Computed values

At the DFT (r2SCAN) level, tetragonal Ga$_3$PtLa (space group I-4m2) shows an electronic density of states N(E$_F$) with SO coupling of 0.40 per eV per atom.
At the DFT (r2SCAN) level, monoclinic Ni$_2$Hf$_4$SbP (space group Pm) shows an electronic density of states N(E$_F$) with SO coupling of 0.61 per eV per atom.
At the DFT (r2SCAN) level, tetragonal Sn$_{10}$Ir$_4$La$_5$ (space group P4/mbm) shows an electronic density of states N(E$_F$) with SO coupling of 0.47 per eV per atom.
According to DFT (r2SCAN), rhombohedral AlPt$_2$Sc$_4$ (space group R-3m) has an electronic density of states N(E$_F$) with SO coupling of 0.67 per eV per atom and an atomization energy per atom with SOC of 5.22 eV atom⁻¹.
According to DFT (r2SCAN), orthorhombic AuV$_{12}$Ge$_3$ (space group Pmmm) has an electronic density of states N(E$_F$) with SO coupling of 0.94 per eV per atom.